{"formula": "PuRuB4", "sg": "Cmmm", "case": "99Ru Mössbauer spectrum", "xc": "r2SCAN", "isomer shift against Ru metal (Ru) [mm/s]": -0.19, "quadrupole coupling (Ru) [mm/s]": 0.24, "field gradient Vzz (Ru) [×10²¹ V/m²]": 3.09, "field gradient's asymmetry (Ru)": 0.74}
{"formula": "Ca2Pd4InSn3", "sg": "No. 115", "xc": "r2SCAN", "unscreened plasma energy of free electrons [eV]": 5.15, "least unscreened plasma energy over polarisations [eV]": 4.18, "lowest plasmon [eV]": 11.72, "plasmonic quality −ε1/ε2 at 633 nm": 1.0, "sunlight absorbed by an opaque piece [%]": 31, "daylight through a 10 nm film [%]": 43}
{"formula": "Ba3Bi2TeO9", "sg": "P-3c1", "xc": "r2SCAN + spin-orbit coupling", "undoped Seebeck coefficient (a, 900 K) [μV/K]": -508, "undoped Seebeck coefficient (c, 900 K) [μV/K]": -264}
{"formula": "Ca3LaIr", "sg": "No. 12", "xc": "r2SCAN", "elastic constant (C46) [GPa]": -1.1}
{"formula": "TbYNBr3", "sg": "No. 12", "xc": "r2SCAN+rVV10", "remark": "4f levels left out", "energy above hull [meV/atom]": 8, "density [g/cm³]": 5.45}
{"formula": "RbPuBr6", "sg": "No. 12", "xc": "r2SCAN+rVV10 shifted to the HSE06 gap", "calculated onset above band gap [eV]": 0.09, "onset of direct absorption at 10 per μm [eV]": 1.79, "direct absorption at 589 nm [per μm]": 15, "efficiency of an ideal solar cell 0.5 μm thick by direct absorption [%]": 29.4}
{"formula": "MgAg6", "sg": "No. 166", "xc": "r2SCAN", "resistivity times mean free path along worst axis [×10⁻¹⁶ Ω m²]": 10.0}
{"formula": "Rb2FeBr5", "sg": "No. 107", "xc": "PBEsol", "remark": "not the ground state", "formation energy [eV per atom]": -1.24}
{"formula": "SrCo(AsO4)(OH)", "sg": "No. 19", "xc": "r2SCAN+U", "bulk over shear modulus": 1.98, "longitudinal sound speed [km/s]": 5.61, "transverse sound speed [km/s]": 3.08, "mean sound speed [km/s]": 3.43, "Debye temperature [K]": 449, "minimum lattice thermal conductivity [W/(m K)]": 1.3}
{"formula": "CuGa5Se8", "sg": "No. 111", "case": "T/K = 600", "xc": "r2SCAN", "frequency below which heat is carried (50%) [cm-1]": 38, "frequency below which heat is carried (90%) [cm-1]": 79}
{"formula": "Cr4Fe", "sg": "I4/m", "xc": "r2SCAN+SOC", "net magnetic moment [μB per atom]": 0.48}
{"formula": "YMoAlC", "sg": "No. 62", "xc": "r2SCAN", "density [g/cm³]": 5.75, "energy above competing phases [meV/atom]": 14, "cohesive energy [eV/atom]": 5.70, "states at Fermi level [per eV per atom]": 0.42}
{"formula": "Ca3RhIn3Ge2", "sg": "P-62m", "xc": "r2SCAN", "mean interband ε2 from 800 to 2500 nm": 20}
{"formula": "YbCuAl", "sg": "P-62m", "xc": "r2SCAN", "elastic constant (C11) [GPa]": 116, "elastic constant (C12) [GPa]": 41.0, "elastic constant (C13) [GPa]": 60.0, "elastic constant (C33) [GPa]": 110, "elastic constant (C44) [GPa]": 55.4}
{"formula": "YZnGe", "sg": "No. 194", "case": "positive charge carriers (holes)", "xc": "HSE06 + spin-orbit coupling", "Seebeck coefficient at 900 K (doping 1e+18 per cm³) [μV/K]": -18, "Seebeck coefficient at 900 K (doping 1e+19 per cm³) [μV/K]": -18, "Seebeck coefficient at 900 K (doping 1e+20 per cm³) [μV/K]": -18, "Seebeck coefficient at 900 K (doping 1e+21 per cm³) [μV/K]": -19}
{"formula": "amorphous Ti61Hf31Pb8 oxide", "xc": "r2SCAN+rVV10", "remark": "a learned potential made the glass", "mean Born charge (Hf) [e]": 5.34, "mean Born charge (O) [e]": -2.61, "mean Born charge (Pb) [e]": 3.39, "mean Born charge (Ti) [e]": 5.05}
{"formula": "non-crystalline Ni0.5Si0.32Co0.18", "xc": "r2SCAN", "remark": "a learned potential made the glass; some cells are partly ordered", "density [g/cm³]": 7.41}
{"formula": "Be2Zn5S5Te2", "sg": "R3m", "xc": "HSE06", "formation energy [eV per atom]": -0.78}
{"formula": "Sr2Rh4CuSn3", "sg": "P-4m2", "xc": "r2SCAN", "field gradient Vzz (Sr) [×10²¹ V/m²]": 0.80, "field gradient's asymmetry (Sr)": 0.32, "quadrupole coupling size (Sr) [MHz]": 5.90, "highest NQR line (Sr) [MHz]": 0.975, "field gradient Vzz (Cu) [×10²¹ V/m²]": -0.20, "field gradient's asymmetry (Cu)": 0.00}
{"formula": "Ba3PCl3", "sg": "Pm-3m", "xc": "r2SCAN", "hole mass (harmonic mean over directions) [m_e]": 0.404, "shear modulus (Hill average) [GPa]": 17.90, "Young's modulus (Hill average) [GPa]": 45.12, "elastic constant C11 [GPa]": 75.13, "elastic constant C12 [GPa]": 9.49}
{"formula": "MnTiTeO6", "sg": "No. 163", "xc": "r2SCAN+U", "rms displacement at 298 K (O, c) [Å]": 0.081, "rms displacement at 298 K (O, perpendicular to c) [Å]": 0.078}
{"formula": "K2NiF4-type Sr2SnO4", "sg": "No. 139", "case": "uniaxial [110] strain of -1%", "xc": "HSE06", "mean transverse strain [%]": 0.261}
{"formula": "HfNbSe4", "sg": "C2/m", "xc": "r2SCAN+rVV10", "exfoliation energy [meV/Å²]": 21.9, "exfoliation energy [meV/atom]": 83, "exfoliation energy from a better stacking [meV/Å²]": 22.1, "layer states at Fermi level [per eV per atom]": 0.39, "layer work function [eV]": 5.16}
{"formula": "Rb3Pr2NdO6", "sg": "C2/m", "xc": "r2SCAN", "distance to the next valence band [eV]": 0.00}
{"formula": "HfFe6Ge6", "sg": "No. 191", "xc": "r2SCAN", "percent change of axes for 1 percent of volume (a)": 0.35, "percent change of axes for 1 percent of volume (c)": 0.30}
{"formula": "Cd2GeI6", "sg": "No. 166", "xc": "r2SCAN+rVV10", "energy above hull [meV/atom]": 0.0, "cohesive energy [eV/atom]": 2.29, "density [g/cm³]": 5.45, "formation energy with spin-orbit coupling [eV/atom]": -0.562}
{"formula": "BeCN2", "sg": "No. 8", "xc": "r2SCAN+rVV10", "exfoliation energy [meV/Å²]": 22.0, "exfoliation energy [meV/atom]": 62, "layer ionisation energy [eV]": 4.85, "layer electron affinity [eV]": 2.05}
{"formula": "PaPdP2", "sg": "No. 139", "xc": "r2SCAN", "permittivity at 633 nm (ε1)": 4.0, "permittivity at 633 nm (ε2)": 26}
{"formula": "ScZr", "sg": "C2/m", "xc": "r2SCAN", "field gradient Vzz (Sc) [×10²¹ V/m²]": 2.39, "field gradient's asymmetry (Sc)": 0.89, "quadrupole coupling size (Sc) [MHz]": 12.7, "highest NQR line (Sc) [MHz]": 2.49, "field gradient Vzz (Zr) [×10²¹ V/m²]": 5.41, "field gradient's asymmetry (Zr)": 0.71}
{"formula": "CrMnCoGa", "sg": "No. 216", "xc": "r2SCAN", "net magnetic moment [μB per atom]": 0.28}
{"formula": "Tl2MnCl2F2", "sg": "No. 139", "xc": "r2SCAN+U+rVV10 shifted to the HSE06 gap", "refractive index at 589 nm (across c)": 2.08, "refractive index at 589 nm (along c)": 2.02}
{"formula": "Mg2Pd2Ga (110)", "sg": "No. 15", "xc": "r2SCAN", "work function [eV]": 3.62}